Calculated properties

According to r2SCAN, Cs4Na2ScGaF12 (R-3m) has a mean atomic volume of 17.5 Å³/atom. According to r2SCAN, FePd2Se2 (Ibam) has a mean atomic volume of 16.7 Å³/atom.